Computed values

Calculations on sodium chromium selenide (NaCrSe2) (R-3m) (temp. 300 K) with r2SCAN yield a κ_lat (a axis) of 9.2 W/mK, a b-axis lattice thermal conductivity of 9.2 W/mK and a LTC along the c-axis of 3.1 W/mK.

With r2SCAN, we obtain for Ba1 Be1 F1 O4 P1 (Cc) (temp. 300 K) a κ_lat (a axis) of 1.8 W/mK, a b-axis lattice thermal conductivity of 1.7 W/mK and a LTC along the c-axis of 2.6 W/mK.

Calculations on Cu2CoO3 (Pmmn) (at 600 K) with r2SCAN+U yield a κ_lat (a axis) of 8.2 W/mK, a b-axis lattice thermal conductivity of 7.4 W/mK and a LTC along the c-axis of 3.9 W/mK.

Calculations on CaScAlSiO6 (P21/c) (at 300 K) with r2SCAN yield a κL of 5.4 W/mK, a lattice thermal conductivity without isotope scattering of 5.5 W/mK, a κph with boundary scattering for 100 nm grains of 4.2 W/mK, a lattice thermal diffusivity of 2.2 mm²/s, a ρc_v of 2.43 MJ/(m³ K) and a heat-capacity-weighted anharmonic linewidth (% of frequency) of 1.5.

With r2SCAN, we obtain for Mg2Te2O7 (Cm) (at 600 K) a κ_lat (a axis) of 2.6 W/mK, a b-axis lattice thermal conductivity of 1.9 W/mK and a LTC along the c-axis of 1.8 W/mK.

Calculations on calcium aluminum arsenide (Ca3AlAs3) (Pnma) (temp. 600 K) with r2SCAN yield a κL of 1.3 W/mK, a lattice thermal conductivity without isotope scattering of 1.3 W/mK, a κph with boundary scattering for 100 nm grains of 1.1 W/mK, a lattice thermal diffusivity of 0.76 mm²/s, a ρc_v of 1.66 MJ/(m³ K) and a heat-capacity-weighted anharmonic linewidth (% of frequency) of 3.1.

With r2SCAN+U+rVV10, we obtain for Sr4Mn3O8Cl2 (I4/mmm) (at 600 K) a κL of 2.8 W/mK, a lattice thermal conductivity without isotope scattering of 2.8 W/mK, a κph with boundary scattering for 100 nm grains of 2.6 W/mK, a lattice thermal diffusivity of 1.0 mm²/s, a ρc_v of 2.83 MJ/(m³ K) and a heat-capacity-weighted anharmonic linewidth (% of frequency) of 5.8.

With r2SCAN, we obtain for ruthenium iridium oxide (Ru3IrO8) (Immm) (temp. 600 K) a κL of 29 W/mK, a lattice thermal conductivity without isotope scattering of 29 W/mK, a κph with boundary scattering for 100 nm grains of 16 W/mK, a lattice thermal diffusivity of 8.0 mm²/s, a ρc_v of 3.58 MJ/(m³ K) and a heat-capacity-weighted anharmonic linewidth (% of frequency) of 0.89.

With r2SCAN, we obtain for lithium calcium hafnium fluoride (Li2CaHfF8) (I-4) (temp. 600 K) a κ_lat (a axis) of 2.1 W/mK, a b-axis lattice thermal conductivity of 2.1 W/mK and a LTC along the c-axis of 2.3 W/mK.

Calculations on monoclinic lutetium(III) oxide (C2/m) (temp. 300 K) with r2SCAN yield a κL of 5.0 W/mK, a lattice thermal conductivity without isotope scattering of 5.0 W/mK, a κph with boundary scattering for 100 nm grains of 3.4 W/mK, a lattice thermal diffusivity of 1.9 mm²/s, a ρc_v of 2.62 MJ/(m³ K) and a heat-capacity-weighted anharmonic linewidth (% of frequency) of 3.1. Experiment gives Lu2O3 (bixbyite) a thermal conductivity of 12.2 W/(m K) (undoped).

Calculations on Dy2O2(SO4) (dysprosium oxysulfate) (C2/c) (temp. 600 K) with r2SCAN yield a κ_lat (a axis) of 1.5 W/mK, a b-axis lattice thermal conductivity of 2.9 W/mK and a LTC along the c-axis of 2.6 W/mK.

Calculations on lanthanum ytterbium sulfide (LaYbS3) (Pnma) (temp. 600 K) with r2SCAN yield a κL of 0.84 W/mK, a lattice thermal conductivity without isotope scattering of 0.84 W/mK, a κph with boundary scattering for 100 nm grains of 0.74 W/mK, a lattice thermal diffusivity of 0.51 mm²/s, a ρc_v of 1.65 MJ/(m³ K) and a heat-capacity-weighted anharmonic linewidth (% of frequency) of 5.6.

With r2SCAN+rVV10, we obtain for cadmium zinc telluride (Cd2ZnTe3) (Cc) (temp. 300 K) a κL of 4.0 W/mK, a lattice thermal conductivity without isotope scattering of 4.0 W/mK, a κph with boundary scattering for 100 nm grains of 1.9 W/mK, a lattice thermal diffusivity of 3.2 mm²/s, a ρc_v of 1.25 MJ/(m³ K) and a heat-capacity-weighted anharmonic linewidth (% of frequency) of 1.9.

With r2SCAN, we obtain for N2 S2 Se1 Y4 (C2/m) (temp. 300 K) a κL of 7.3 W/mK, a lattice thermal conductivity without isotope scattering of 7.4 W/mK, a κph with boundary scattering for 100 nm grains of 4.6 W/mK, a lattice thermal diffusivity of 4.4 mm²/s, a ρc_v of 1.65 MJ/(m³ K) and a heat-capacity-weighted anharmonic linewidth (% of frequency) of 1.1.

Calculations on CaLa2Te4 (P2/m) (at 600 K) with r2SCAN+rVV10 yield a κL of 1.2 W/mK, a lattice thermal conductivity without isotope scattering of 1.2 W/mK, a κph with boundary scattering for 100 nm grains of 0.92 W/mK, a lattice thermal diffusivity of 1.1 mm²/s, a ρc_v of 1.09 MJ/(m³ K) and a heat-capacity-weighted anharmonic linewidth (% of frequency) of 3.3.

With r2SCAN, we obtain for BaZn2Si2O7 (Cmcm) (at 600 K) a κ_lat (a axis) of 1.9 W/mK, a b-axis lattice thermal conductivity of 1.1 W/mK and a LTC along the c-axis of 1.6 W/mK.

With r2SCAN, we obtain for YSiF7 (P21) (at 600 K) a κ_lat (a axis) of 1.4 W/mK, a b-axis lattice thermal conductivity of 1.8 W/mK and a LTC along the c-axis of 1.2 W/mK.

With r2SCAN+U, we obtain for B1 Fe2 O12 P3 (P63/m) (temp. 600 K) a κL of 2.8 W/mK, a lattice thermal conductivity without isotope scattering of 2.8 W/mK, a κph with boundary scattering for 100 nm grains of 2.3 W/mK, a lattice thermal diffusivity of 0.93 mm²/s, a ρc_v of 3.01 MJ/(m³ K) and a heat-capacity-weighted anharmonic linewidth (% of frequency) of 5.0.

Calculations on AuOCl (R-3) (at 600 K) with r2SCAN yield a κL of 1.7 W/mK, a lattice thermal conductivity without isotope scattering of 1.7 W/mK, a κph with boundary scattering for 100 nm grains of 1.2 W/mK, a lattice thermal diffusivity of 0.85 mm²/s, a ρc_v of 2.02 MJ/(m³ K) and a heat-capacity-weighted anharmonic linewidth (% of frequency) of 2.7.

Calculations on As2 Hf3 Ni4 Sb2 (I-42m) (temp. 600 K) with r2SCAN yield a κL of 3.2 W/mK, a lattice thermal conductivity without isotope scattering of 3.2 W/mK, a κph with boundary scattering for 100 nm grains of 2.3 W/mK, a lattice thermal diffusivity of 1.5 mm²/s, a ρc_v of 2.21 MJ/(m³ K) and a heat-capacity-weighted anharmonic linewidth (% of frequency) of 1.8.

Calculations on AuCrSnSe3 (Cmcm) (at 300 K) with r2SCAN (remark: metallic, and in good metals electrons carry most of the heat; the lattice part leaves out scattering by electrons, so may be too high) yield a κL of 2.0 W/mK, a lattice thermal conductivity without isotope scattering of 2.0 W/mK, a κph with boundary scattering for 100 nm grains of 1.3 W/mK, a lattice thermal diffusivity of 1.2 mm²/s, a ρc_v of 1.71 MJ/(m³ K) and a heat-capacity-weighted anharmonic linewidth (% of frequency) of 2.7.

With r2SCAN+rVV10, we obtain for Se8 Sn3 Te1 (R-3m) (temp. 600 K) a κ_lat (a axis) of 3.0 W/mK, a b-axis lattice thermal conductivity of 3.0 W/mK and a LTC along the c-axis of 0.61 W/mK.

With r2SCAN+rVV10, we obtain for Cu1 Ge1 La3 Se7 (P63) (temp. 600 K) a κL of 0.97 W/mK, a lattice thermal conductivity without isotope scattering of 0.97 W/mK, a κph with boundary scattering for 100 nm grains of 0.79 W/mK, a lattice thermal diffusivity of 0.60 mm²/s, a ρc_v of 1.61 MJ/(m³ K) and a heat-capacity-weighted anharmonic linewidth (% of frequency) of 5.2.

Calculations on clinopyroxene cobalt metagermanate (temp. 600 K) with r2SCAN+U yield a κ_lat (a axis) of 3.9 W/mK, a b-axis lattice thermal conductivity of 3.7 W/mK and a LTC along the c-axis of 5.5 W/mK.